Computed values

## gurimite (Ba3V2O8)
HSEsol results
remark: the highest polar mode's
TO phonon at Γ: 912 cm⁻¹

## zinc tungsten oxide ZnWO4 (P2/c)
DFT-LDA results
remark: the highest polar mode's
TO phonon at Γ: 854 cm⁻¹